Within DFT (PBEsol), the Cd<sub>Zn</sub> defect in Zn<sub>4</sub>Ru in I4/m, tetragonal (1 in 20) is found to have a DOS within ~0.4 eV of E<sub>F</sub> of 0.394 states/eV per atom.

Ga<sub>2</sub>In<sub>2</sub>PdSr in Cmc2<sub>1</sub>, orthorhombic was studied in hybrid DFT (HSE06), where its DOS within ~0.4 eV of E<sub>F</sub> equals 0.328 states/eV per atom, its Voigt–Reuss–Hill shear modulus equals 26.44 GPa, its Young's modulus (Voigt–Reuss–Hill average) equals 68.28 GPa, its max. Γ phonon freq. (computed cell) equals 191.8 1/cm, its mixing energy relative to SrPdIn<sub>4</sub> and SrPdGa<sub>4</sub> in the Cmcm structure equals 36.81 meV per atom and its ν<sub>VRH</sub> equals 0.291.

The Ca<sub>Mg</sub> defect (14-fold site) in AlAg<sub>4</sub>Mg<sub>3</sub> in I4/mmm, tetragonal (1 in 15) was studied in r2SCAN+SOC, where its DOS within ~0.4 eV of E<sub>F</sub> equals 0.241 states/eV per atom.

Cu<sub>2</sub>MgBa in C2/m, monoclinic was studied in TM, where its DOS within ~0.4 eV of E<sub>F</sub> equals 0.546 states/eV per atom.

Within hybrid DFT (HSE06), SnCu<sub>2</sub>MgSe<sub>4</sub> in P-42m, tetragonal (remark: doubtful: the average over energy may be far from the value at the Fermi level itself, and can even change the other way) is found to have a DOS within ~0.4 eV of E<sub>F</sub> of 0.022 states/eV per atom.

Sn<sub>4</sub>S<sub>5</sub>Se<sub>2</sub>Te in P3m1, trigonal (-1.5% uniaxial strain along [11-20]) was studied in r2SCAN+D3(BJ), where its DOS within ~0.4 eV of E<sub>F</sub> equals 0.139 states/eV per atom, its ΔE vs. the undeformed cell equals 1.875 meV per atom and its σ<sub>uniaxial</sub> (tensile > 0) equals -1.512 GPa.

In<sub>4</sub>AuIrCaSr in P1, triclinic (-1% biaxial strain in the (001) plane) was studied in DFT (PBEsol), where its DOS within ~0.4 eV of E<sub>F</sub> equals 0.456 states/eV per atom, its ΔE vs. the undeformed cell equals 1.334 meV per atom and its mean in-plane stress (negative in compression) equals -0.914 GPa.

The Ag<sub>Au</sub><sup>0</sup> defect (site 1 of 3) in Ga<sub>3</sub>AgAu<sub>4</sub>Sr<sub>2</sub> in C222, orthorhombic (30-atom cell) was studied in hybrid DFT (HSE06), where its DOS within ~0.4 eV of E<sub>F</sub> equals 0.363 states/eV per atom.